Crystal	Space group	Method	Result
Fr3PoF8	I-42m	r²SCAN	field gradient Vzz (Po) -7.81 ×10²¹ V/m²; field gradient's asymmetry (Po) 0.00
rhombohedral Sc₂PS	R-3m	r²SCAN	field gradient Vzz (Sc) 0.20 ×10²¹ V/m²; field gradient's asymmetry (Sc) 0.00; quadrupole coupling size (Sc) 1.05 MHz; highest NQR line (Sc) 0.225 MHz; field gradient Vzz (P) 0.19 ×10²¹ V/m²; field gradient's asymmetry (P) 0.00
cubic Li-Pd compound Li₁₅Pd₄	I-43d	r²SCAN	field gradient Vzz (Pd) -0.68 ×10²¹ V/m²; field gradient's asymmetry (Pd) 0.00; quadrupole coupling size (Pd) 10.8 MHz; highest NQR line (Pd) 3.25 MHz
cubic manganese germanide (Mn₃Ge)	Pm-3n	r²SCAN	field gradient Vzz (Mn) -3.48 ×10²¹ V/m²; field gradient's asymmetry (Mn) 0.37; quadrupole coupling size (Mn) 27.8 MHz; highest NQR line (Mn) 8.12 MHz; field gradient Vzz (Ge) -1.70 ×10²¹ V/m²; field gradient's asymmetry (Ge) 0.00